At the r2SCAN level, Sr2AlNbO6 in Fm-3m (+2% biaxial strain in the (001) plane) shows an E_strain of 9.330 meV atom⁻¹ and a half-trace of the in-plane stress tensor (compression negative) of 6.346 GPa. At the PBEsol level, TiW in P42/mmc shows a calculated energy band gap of 0.00 eV. According to r2SCAN+rVV10, CsLaSnI6 in #149 has a nearest-neighbour La–I distance of 3.17 Å, a nearest-neighbour Sn–I distance of 3.17 Å and a nearest-neighbour Cs–I distance of 3.77 Å. According to r2SCAN, ScMgZnSn in Pmmm has a shear modulus of elasticity of 50.6 GPa, an E-modulus of 122 GPa, a Poisson's ratio ν of 0.21, a D_calc of 5.30 g/cc, a bulk modulus B of 68.3 GPa and an A^U of 0.19. At the r2SCAN level, MgMoF6 in #148 (remark: doubtful: it relaxed to a cell whose proportions differ from the given one's by over 8%) shows an atomic volume of 13.3 Å³ per atom. According to r2SCAN, Sc3Ni2Ga9 in #71 has a principal EFG component V_zz at the Ni site of 0.31 ×10²¹ V/m², an asymmetry parameter of the electric field gradient at Ni of 0.30, a magnitude of e²qQ/h at the Ni site of 1.22 MHz and a position of the highest-frequency peak in the nickel NQR spectrum of 0.619 MHz. According to r2SCAN+U, K2Co3(P2O7)2·2H2O in #14 has an energy above the hull (EAH) of 0.0 meV atom⁻¹ and a D_calc of 3.15 g/cc. According to r2SCAN, ZrNiSi in #62 has an imaginary dielectric function ε_2 (interband only) at 0.5 eV of 29, an imaginary dielectric function ε_2 (interband only) at 0.75 eV of 42, an imaginary dielectric function ε_2 (interband only) at 1 eV of 40, an imaginary dielectric function ε_2 (interband only) at 1.25 eV of 34, an imaginary dielectric function ε_2 (interband only) at 1.5 eV of 28 and an imaginary dielectric function ε_2 (interband only) at 2 eV of 21. At the r2SCAN level, La2RhIr3Si4 in P-4m2 shows an average partial charge on lanthanum by Bader partitioning of 1.57 e, an average partial charge on rhodium by Bader partitioning of -0.87 e, an average partial charge on iridium by Bader partitioning of -1.51 e and an average partial charge on silicon by Bader partitioning of 0.56 e. According to r2SCAN, MgPd3B in #5 has a ρλ product along the least favorable axis of 29.2 ×10⁻¹⁶ Ω m². At the r2SCAN level, NaAuF4 in I4/mcm shows a shear modulus of elasticity of 20.3 GPa, an E-modulus of 51.9 GPa, a Poisson's ratio ν of 0.28, a D_calc of 5.97 g/cc, a bulk modulus B of 39.1 GPa and an A^U of 0.35. As measured, NaAuF4 (I4/mcm) has a density of 5.88 g/cm³ (KBrF4 type, powder, X-ray density). At the r2SCAN+SOC level, hole transport in Cu2Te2Se5 in #12 (remark: The undoped crystal's own electrons and holes change the coefficient by 10 μV/K or more up to 10²¹ per cm³ at 300 K, up to 10²¹ at 600 K and up to 10²¹ at 900 K, and the second set's often at heavier doping and lower temperature too. Those values hang on the overlap, and on giving electrons and holes the same relaxation time. r2SCAN can close a real gap) shows a thermopower S with 1e+18 carriers/cm³ at 300 K of 19 uV/K, a thermopower S with 1e+19 carriers/cm³ at 300 K of 20 uV/K, a thermopower S with 1e+20 carriers/cm³ at 300 K of 33 uV/K and a thermopower S with 1e+21 carriers/cm³ at 300 K of 35 uV/K. At the r2SCAN level, Rb4CaU3O12 in #229 shows a m_e* (DOS) of 20 m0, a 300 K effective density of conduction-band states N_C of 2.3e+21 cm⁻³, an energy separation to the next conduction band of 0.00 eV, a valence-band hole effective mass of 3.0 m0, a m_dh* of 7.2 m0 and an effective density of states in the valence band at 300 K of 4.9e+20 cm⁻³. According to r2SCAN, SrMnRuGe2 in #119 has a stiffness coefficient c11 of 148 GPa, a stiffness coefficient c12 of 57.3 GPa, a stiffness coefficient c13 of 51.3 GPa, a stiffness coefficient c33 of 93.9 GPa, a stiffness coefficient c44 of 64.6 GPa and a stiffness coefficient c66 of 60.4 GPa. According to r2SCAN, CoRhP in #129 has an average interband ε₂ between 800 and 2500 nm of 24. According to r2SCAN+rVV10, KTl2LaBr6 in P21/c has a principal EFG component V_zz at the La site of 1.26 ×10²¹ V/m², an asymmetry parameter of the electric field gradient at La of 0.72, a magnitude of e²qQ/h at the La site of 6.25 MHz and a position of the highest-frequency peak in the lanthanum NQR spectrum of 1.27 MHz.